r2SCAN+rVV10 run on Cs2Pd3S4 (space group Fmmm) finished: a-axis electron effective mass = 0.76 m_e, m_e*[010] = 1.6 m_e, electron effective mass along the c axis = 2.4 m_e
r2SCAN+rVV10 run on C4H8CuN4O8 (space group C2/c) finished: electron effective mass at 2° from the c axis = 44 m_e
r2SCAN run on LiTlZn2O4 (space group I-42m) finished: effective mass of conduction electrons within the a–b plane = 0.21 m_e, electron effective mass along the c axis = 0.24 m_e
r2SCAN run on Na2BiCuF8 (space group P-1) finished: m_e* at 7° from [1−10] = 4.3 m_e, m_e* at 14° from [10−1] = 12 m_e
r2SCAN run on Cm2Ta2O7Cl2 (space group C2/m) finished: m_e*[010] = 1.2 m_e, electron effective mass along the c axis = 6.9 m_e, effective electron mass along a* = 47 m_e
r2SCAN+rVV10 run on KSrRhCl6 (space group P-31c) finished: effective mass of conduction electrons within the a–b plane = 18 m_e, electron effective mass along the c axis = 15 m_e
r2SCAN run on perovskite SrTaO2N (space group I4/mcm) finished: effective mass of conduction electrons within the a–b plane = 0.39 m_e, electron effective mass along the c axis = 1.1 m_e
r2SCAN+rVV10 run on RbK2AgO (space group P4/mmm) finished: effective mass of conduction electrons within the a–b plane = 0.50 m_e, electron effective mass along the c axis = 0.27 m_e